Calculations on Na2AgSb (space group Cmcm) with hybrid DFT (HSE06) yield a calculated least direct gap of 1.15 eV, a calculated band gap with spin-orbit coupling of 1.01 eV and a calculated least direct gap with spin-orbit coupling of 1.11 eV.
When LiTaO3 (R3c) is measured, the smallest direct gap is 4.9 eV (298 K). Calculations on ferroelectric LiTaO$_{3}$ with hybrid DFT (HSE06) yield a calculated least direct gap of 5.45 eV.